Computed values

Task: estimate the r2SCAN result for La2Rh3IrSn4 (P-4m2).
Answer: La 5d partial density of states at the Fermi level per eV per La atom 0.80, La 4f partial density of states at the Fermi level per eV per La atom 0.095, Rh 4d partial density of states at the Fermi level per eV per Rh atom 0.54, Ir 5d partial density of states at the Fermi level per eV per Ir atom 0.50, Sn 5s partial density of states at the Fermi level per eV per Sn atom 0.051 and Sn 5p partial density of states at the Fermi level per eV per Sn atom 0.43

Task: estimate the r2SCAN result for Si on Sb's site next to a vacancy of Sb in zinc-blende GaSb (F-43m) (remark: Si_Sb–v_Sb(-2) can rearrange into a lower defect; the host may rearrange around Si_Sb–v_Sb(-2); Si_Sb–v_Sb can rearrange into a lower defect).
Answer: metastable (-/2-) double acceptor level above the valence band 0.31 eV

Q: What does r2SCAN give for MnPS (P21/c)?
A: The C46 is -10.5 GPa.

Q: What does r2SCAN give for Ni2MnAl (P4/mmm)?
A: The reflectivity at 450 nm is 44 %, the reflectivity at 550 nm is 47 %, the reflectivity at 633 nm is 53 % and the reflectivity at 650 nm is 54 %.

Task: estimate the HSE06 result for baddeleyite titania (-1.5% (001) biaxial strain).
Answer: frequency of the lowest Γ-point optical mode (negative values denote imaginary frequencies) 135.5 cm^-1

Q: What does r2SCAN give for Ca3PtO6 (R-3) (at 300 K) (remark: metallic, and in good metals electrons carry most of the heat; the lattice part leaves out scattering by electrons, so may be too high)?
A: The lattice thermal conductivity is 6.6 W/(m·K), the lattice thermal conductivity without isotope scattering is 6.6 W/(m·K), the phonon thermal conductivity κph in grains of size 100 nm is 3.9 W/(m·K), the lattice thermal diffusivity (D_lat) is 2.8 mm²/s, the CV per unit volume is 2.39 MJ/(m³ K) and the mode-heat-capacity-weighted average anharmonic linewidth as a percentage of frequency is 1.8.

Q: What does r2SCAN give for Fe5Co6Ge (Immm)?
A: The plasma energy is 5.11 eV, the rms electron group velocity at EF is 6.64 ×10⁵ m/s, the ρ0λ product is 14.9 ×10⁻¹⁶ Ω m², the smallest intraband plasma frequency is 4.58 eV, the largest principal plasma frequency is 5.49 eV and the ρ0λ along the best axis is 13.2 ×10⁻¹⁶ Ω m².

Q: What does r2SCAN+rVV10 with HSE06 band edges give for 1L-zirconium triselenide/1L-gallium selenide (remark: this method failed a lab check: barrier for holes)?
A: The valence band offset ΔEv (positive if lower in ZrSe3) is -0.568 eV.